DFT results

| crystal | symmetry | functional | result |
|---|---|---|---|
| Y3FeSi3 | C2/m, #12 | r²SCAN | cell volume 563.4 Å³; number of atoms in the cell 28 |
| C10H8N4S | P3221 | r2SCAN+rVV10 | cell volume 710.0 Å³; number of atoms in the cell 69 |
| K2USe3 | C2/m, #12 | r2SCAN+rVV10 | cell volume (Z = 4) 733.2 Å³ |
| BaInAs | Pnma, #62 | PBEsol | unit-cell volume (12 atoms) 371.4 Å³; volume per atom 30.95 Å³ |
| Co2AlPb2 | P-3m1 | LDA | cell volume (Z = 1) 90.83 Å³ |
| ordered ZnSe0.5Te0.5 | R-3m, #166 | LDA | unit cell volume (hexagonal axes, 12 atoms) 241.0 Å³ |
| La4Pt2CdAs3 | P3m1, #156 | r²SCAN | unit cell volume 263.9 Å³; number of formula units Z 1 |
| Cu2ThBr6 | P-31m, #162 | optB88-vdW | unit cell volume (9 atoms) 251.9 Å³; volume per atom 27.99 Å³ |
| CdHgZn2Se4 | P-42m, #111 | vdW-DF-cx | volume of the conventional unit cell (8 atoms) 209.1 Å³ |
| Mg2Cd2ZnHgTe6 | C2, #5 | LDA | unit cell volume 760.1 Å³; number of formula units Z 2 |
| LiIr2Ga2Sn | P6_3/mmc, #194 | r²SCAN | unit cell volume 188.6 Å³; number of formula units Z 2 |
| Fe5B2 | C2/c | PBE | volume of the unit cell 269.6 Å³; number of atoms in the cell 28 |
| La2Se3 | P-3m1, #164 | OFR2 | unit cell volume 145.4 Å³; number of formula units Z 1 |
| Nb2Al | P6_3/mmc, #194 | HSE06 | cell volume 102.1 Å³; number of formula units Z 2 |
| Cu4MnSe4 | I-42m, #121 | HSEsol | volume of the unit cell (Z = 2) 344.5 Å³ |
| Hg2Ti4N3 | P-3m1, #164 | r²SCAN | unit cell volume 115.0 Å³; number of formula units Z 1 |
| MgZrRh | Pnma, #62 | r²SCAN | unit cell volume (Z = 4) 217.9 Å³ |
| β-ScO(OH) | - | r2SCAN+rVV10 | unit cell volume (Z = 2) 75.12 Å³; volume per atom 9.390 Å³ |
| AgAu3C4N4S4 | Pm, #6 | PBEsol | unit cell volume (Z = 1) 304.1 Å³ |
| MnBi2 | I4/mcm, #140 | r²SCAN | volume of the unit cell (12 atoms) 302.9 Å³; volume per atom 25.24 Å³ |
| ScCu4Zn | F-43m, #216 | HSE06 | unit cell volume (Z = 4) 336.3 Å³; volume per atom 14.01 Å³ |
| AuAgIn4 | P4/mmm, #123 | PBEsol | cell volume V 140.4 Å³; number of atoms in the cell 6 |
| Y2CBr2 | C2/m | r2SCAN+D3(BJ) | unit cell volume (Z = 2) 236.2 Å³ |
| Mg2Ge2N3Cl3 | R3, #146 | PBEsol | unit-cell volume (hexagonal axes) 453.9 Å³; number of formula units Z 3; volume per atom 15.13 Å³ |